Task: estimate the DFT-r2SCAN result for Ti5Be2B4 (Imm2, no. 44).
Answer: mass density 4.16 g/cc, energy above the lowest-energy combination of other phases 45 meV per atom, crystal binding energy relative to isolated atoms 5.74 eV/atom and density of states at the Fermi level 0.34 per eV per atom

Q: What does DFT-r2SCAN give for HoAg2In (Fm-3m)?
A: The mass density is 9.95 g/cc, the energy above the lowest-energy combination of other phases is -33 meV per atom and the density of states at the Fermi level is 0.33 per eV per atom.